[LDA] Na2TlInBr4 in P2/m: conventional cell volume = 231.8 Å³, number of formula units Z = 1
[r2SCAN+rVV10] Mo3ZrSe8 in P-3m1: cell volume V (Z = 1) = 257.7 Å³, volume per atom = 21.47 Å³
[TPSS] NiTa in P4/mmm: volume of the unit cell (Z = 1) = 28.12 Å³
[PET-OMat-S (machine-learned potential)] Nb₂PtTa₂ in Cm: volume of the unit cell (10 atoms) = 175.9 Å³, volume per atom = 17.59 Å³
[MACE-MPA-0 (machine-learned potential)] LaNaOSe in R3m: cell volume (hexagonal axes, 12 atoms) = 265.7 Å³
[r2SCAN] AsBi₂Ca₄SbZn₂ in Cm: unit-cell volume = 551.5 Å³, number of formula units Z = 2
[HISS] CdLaAu2Zn2 in P-3m1: cell volume V = 125.6 Å³, number of atoms in the cell = 6
[mBEEF] MgO₄PtZn in Imma: unit cell volume = 309.2 Å³, number of atoms in the cell = 28, volume per atom = 11.04 Å³